Compound  Space group  System  Theory  EA − E_VBM of the defect (DD-RSH-CAM) [eV]  Depth of the deepest CTL from the closest band edge (DD-RSH-CAM functional) [eV]  Interstitial H donor level below the CBM (DD-RSH-CAM) [eV]  H⁺ interstitial formation energy for EF at the top of the valence band (DD-RSH-CAM, chemical potential set by H2 gas) [eV]
InSeS  P21/c  interstitial H  the study of a defect in DD-RSH-CAM (with r2SCAN+rVV10's lattice and size correction)  1.27  1.21  1.21  -0.40